Computed values

| compound | space group | method | remark | net magnetic moment [μB/formula unit] |
|---|---|---|---|---|
| tetragonal Cr1 Fe5 Zn2 | I4/mmm | v2-sregTM | doubtful; another spin order may be lower | 5.15 |
| rhombohedral C3 Hf1 O1 Ta5 | R-3m | r²SCAN+rVV10 | - | 0.00 |
| tetragonal Ni2 Pt12 Ru1 | I4/m | DFT (r2SCAN) | another spin order may be lower | 6.31 |
| rhombohedral Ag4 Eu1 Sb2 | R-3m | hybrid DFT (HSE06) | - | 7.03 |
| Ag3Ir5S9 | P31m | hybrid DFT (HSE06) | - | 0.00 |
| monoclinic Sb4 Se3 Te3 | Cm | r²SCAN+rVV10 | - | 0.00 |
| A15 Nb3Au | - | BLYP | - | 0.00 |
| monoclinic Ag1 F16 Ga15 O16 | P2 | r²SCAN+rVV10 | - | 0.00 |